Simulation summary

Crystal & Space group & Theory & Result \\
\hline
CuInSSe & I212121 & r²SCAN & volume of the conventional unit cell 365.3 Å³; number of formula units Z 4 \\
RbLiTa$_{2}$O$_{6}$ & R32 & MACE-MPA-0+D3(BJ) (machine-learned potential) & unit cell volume (hexagonal axes) 374.7 Å³; number of formula units Z 3 \\
K$_{2}$MgCrF$_{6}$ & P4/mbm & r²SCAN+U & conventional cell volume 271.6 Å³; number of atoms in the cell 20 \\
Pb$_{3}$(B$_{3}$O$_{7}$)(NO$_{3}$) & Pnma & PBE+D3 & unit cell volume (Z = 4) 940.4 Å³ \\
mercuric bromide & I$\bar{4}$2d & HSE06+D3 & unit-cell volume (12 atoms) 383.9 Å³ \\
Mg$_{3}$Hf$_{2}$TiPd$_{6}$ & Cmmm & PBEsol & unit-cell volume 399.1 Å³; number of formula units Z 2; volume per atom 16.63 Å³ \\
NaTl2GaF6 & Fm-3m & r²SCAN & conventional cell volume (Z = 4) 593.6 Å³ \\
Cu$_{5}$Au$_{4}$ & I4/mmm & r²SCAN & volume of the conventional unit cell (18 atoms) 256.7 Å³; volume per atom 14.26 Å³ \\